{"formula": "CuAu-ordered CuInS2", "observed": "CuInS2 (roquesite, I-42d): Debye temperature 273 K (extrapolated to 0 K)", "xc": "DFT (PBEsol)", "elastic stiffness constant C44 [GPa]": 35.73, "polycrystalline Poisson's ratio ν (Hill average)": 0.345, "longitudinal sound velocity v_l (polycrystalline) [km s⁻¹]": 4.805, "transverse sound velocity v_t of the polycrystalline aggregate [km s⁻¹]": 2.338, "θ_D from the mean sound velocity [K]": 284.6}
{"formula": "Co4 Fe1 Ni1", "sg": "P3m1, no. 156", "xc": "SevenNet-l3i5 (machine-learned potential)", "elastic stiffness constant C44 [GPa]": 87.66, "polycrystalline Poisson's ratio ν (Hill average)": 0.289, "longitudinal sound velocity v_l (polycrystalline) [km s⁻¹]": 6.079, "transverse sound velocity v_t of the polycrystalline aggregate [km s⁻¹]": 3.311, "θ_D from the mean sound velocity [K]": 500.8}
{"formula": "Cr2 Ir1 Nb4 Rh1", "sg": "P4/mmm, no. 123", "case": "1 + 1 superlattice", "xc": "MACE-MPA-0 (machine-learned potential)", "elastic stiffness constant C44 [GPa]": 47.93, "polycrystalline Poisson's ratio ν (Hill average)": 0.398, "longitudinal sound velocity v_l (polycrystalline) [km s⁻¹]": 5.349, "transverse sound velocity v_t of the polycrystalline aggregate [km s⁻¹]": 2.203, "θ_D from the mean sound velocity [K]": 297.2}
{"formula": "Cu1 Eu2 H6", "sg": "P-3m1, no. 164", "xc": "MACE-MPA-0 (machine-learned potential)", "elastic stiffness constant C44 [GPa]": 52.43, "polycrystalline Poisson's ratio ν (Hill average)": 0.218, "longitudinal sound velocity v_l (polycrystalline) [km s⁻¹]": 4.232, "transverse sound velocity v_t of the polycrystalline aggregate [km s⁻¹]": 2.541, "θ_D from the mean sound velocity [K]": 385.6}
{"formula": "Pt2PdCo3", "sg": "P3m1", "xc": "EAM (force field)", "elastic stiffness constant C44 [GPa]": 60.99, "polycrystalline Poisson's ratio ν (Hill average)": 0.358, "longitudinal sound velocity v_l (polycrystalline) [km s⁻¹]": 4.600, "transverse sound velocity v_t of the polycrystalline aggregate [km s⁻¹]": 2.163, "θ_D from the mean sound velocity [K]": 306.8}
{"formula": "Al3 In2 P2 Sb3", "sg": "R3m, no. 160", "xc": "PET-OMat-S (machine-learned potential)", "elastic stiffness constant C44 [GPa]": 23.75, "polycrystalline Poisson's ratio ν (Hill average)": 0.281, "empirically estimated Vickers hardness [GPa]": 3.927, "longitudinal sound velocity v_l (polycrystalline) [km s⁻¹]": 4.465, "transverse sound velocity v_t of the polycrystalline aggregate [km s⁻¹]": 2.463, "θ_D from the mean sound velocity [K]": 267.3}
{"formula": "Ir3NiGa2", "sg": "P-3m1", "xc": "PET-OMat-S (machine-learned potential)", "elastic stiffness constant C44 [GPa]": 85.09, "polycrystalline Poisson's ratio ν (Hill average)": 0.321, "longitudinal sound velocity v_l (polycrystalline) [km s⁻¹]": 4.757, "transverse sound velocity v_t of the polycrystalline aggregate [km s⁻¹]": 2.442, "θ_D from the mean sound velocity [K]": 340.0}
{"formula": "As1 Sc2 Se1", "sg": "P63/mmc, no. 194", "xc": "PET-OMat-S (machine-learned potential)", "elastic stiffness constant C44 [GPa]": 63.14, "polycrystalline Poisson's ratio ν (Hill average)": 0.237, "longitudinal sound velocity v_l (polycrystalline) [km s⁻¹]": 5.495, "transverse sound velocity v_t of the polycrystalline aggregate [km s⁻¹]": 3.226, "θ_D from the mean sound velocity [K]": 386.9}
{"formula": "Rh1 W5", "sg": "P4/mmm, no. 123", "case": "on the lattice of Cr5Rh", "xc": "SevenNet-0 (machine-learned potential)", "elastic stiffness constant C44 [GPa]": 114.3, "polycrystalline Poisson's ratio ν (Hill average)": 0.444, "longitudinal sound velocity v_l (polycrystalline) [km s⁻¹]": 6.186, "transverse sound velocity v_t of the polycrystalline aggregate [km s⁻¹]": 1.972, "θ_D from the mean sound velocity [K]": 288.6}
{"formula": "B2 Ge1 Sn1 Zr4", "sg": "P-6m2, no. 187", "xc": "PET-MAD-S 1.6 (machine-learned potential)", "elastic stiffness constant C44 [GPa]": 82.36, "polycrystalline Poisson's ratio ν (Hill average)": 0.229, "longitudinal sound velocity v_l (polycrystalline) [km s⁻¹]": 5.494, "transverse sound velocity v_t of the polycrystalline aggregate [km s⁻¹]": 3.256, "θ_D from the mean sound velocity [K]": 404.9}
{"formula": "Ba1 Ge2 Pd1 Ru1", "sg": "I-4m2, no. 119", "xc": "MACE-MPA-0 (machine-learned potential)", "elastic stiffness constant C44 [GPa]": 38.85, "polycrystalline Poisson's ratio ν (Hill average)": 0.299, "longitudinal sound velocity v_l (polycrystalline) [km s⁻¹]": 3.800, "transverse sound velocity v_t of the polycrystalline aggregate [km s⁻¹]": 2.034, "θ_D from the mean sound velocity [K]": 240.6}
{"formula": "FeCo4Ga5", "sg": "P4/mmm", "xc": "SevenNet-l3i5 (machine-learned potential)", "elastic stiffness constant C44 [GPa]": 80.35, "polycrystalline Poisson's ratio ν (Hill average)": 0.351, "longitudinal sound velocity v_l (polycrystalline) [km s⁻¹]": 5.286, "transverse sound velocity v_t of the polycrystalline aggregate [km s⁻¹]": 2.533, "θ_D from the mean sound velocity [K]": 370.0}
{"formula": "Ga2 Nb1 V2", "sg": "P4/mbm, no. 127", "xc": "PET-OMat-S (machine-learned potential)", "elastic stiffness constant C44 [GPa]": 96.97, "polycrystalline Poisson's ratio ν (Hill average)": 0.381, "longitudinal sound velocity v_l (polycrystalline) [km s⁻¹]": 5.359, "transverse sound velocity v_t of the polycrystalline aggregate [km s⁻¹]": 2.350, "θ_D from the mean sound velocity [K]": 318.6}
{"formula": "Cl2 I1 K3", "sg": "P-3m1, no. 164", "xc": "MACE-MPA-0+D3(BJ) (machine-learned potential)", "elastic stiffness constant C44 [GPa]": 12.54, "polycrystalline Poisson's ratio ν (Hill average)": 0.292, "longitudinal sound velocity v_l (polycrystalline) [km s⁻¹]": 3.346, "transverse sound velocity v_t of the polycrystalline aggregate [km s⁻¹]": 1.814, "θ_D from the mean sound velocity [K]": 185.0}
{"formula": "Mo1 Pt5", "sg": "P-62m, no. 189", "xc": "PET-OMAD-S (machine-learned potential)", "elastic stiffness constant C44 [GPa]": 59.35, "polycrystalline Poisson's ratio ν (Hill average)": 0.370, "longitudinal sound velocity v_l (polycrystalline) [km s⁻¹]": 4.372, "transverse sound velocity v_t of the polycrystalline aggregate [km s⁻¹]": 1.987, "θ_D from the mean sound velocity [K]": 270.9}
{"formula": "Ca2Ni2O5", "sg": "P4/mmm", "xc": "MACE-MPA-0 (machine-learned potential)", "elastic stiffness constant C44 [GPa]": 43.81, "polycrystalline Poisson's ratio ν (Hill average)": 0.367, "longitudinal sound velocity v_l (polycrystalline) [km s⁻¹]": 6.059, "transverse sound velocity v_t of the polycrystalline aggregate [km s⁻¹]": 2.776, "θ_D from the mean sound velocity [K]": 408.3}